Simulation summary

compound & symmetry & method & γ [mJ/(mol K²)] \\
\hline
Hf4Mn2Fe3Co3 & No. 12 & PBEsol+DMFT & 75.65 \\
Sr2NiCuSb2 & No. 187 & PBEsol+DMFT & 15.354 \\